DFT results

Crystal  Symmetry  Theory  Result
Sr3Bi4I2  I4/mmm, tetragonal  DFT (r2SCAN)  width of the hyperbolic range of photon energy 1.99 eV; chroma C* 20; lightness L* 84; redness a* -3; yellowness b* 20; least plasma energy over polarisations 0.24 eV
LiAuTe  P63mc  r²SCAN+rVV10  net magnetic moment 0.00 μB/atom